| Formula | Symmetry | Functional | Hole effective mass along b [m_0] | Hole effective mass along the c axis [m_0] |
|---|---|---|---|---|
| monoclinic LaBi3Ti3O12 | No. 7 | DFT-r2SCAN | 2.7 | 6.2 |